| Crystal | Space group | System | Theory | Remark | Result |
|---|---|---|---|---|---|
| amorphous Si32Ge25Se43 | - | - | r²SCAN+rVV10 | a learned potential made the glass | harmonic phonon specific heat at 500 K 0.392 kJ/(kg K); harmonic phonon specific heat at 600 K 0.396 kJ/(kg K) |
| Mg7ReP4N12 | No. 1 | large pair separation | hybrid DFT (HSE06) | - | unit-cell parameter a 7.369 angstrom; lattice parameter b 7.373 angstrom; length of lattice vector c 9.752 angstrom; minimum distance between the two rhenium atoms 4.237 angstrom |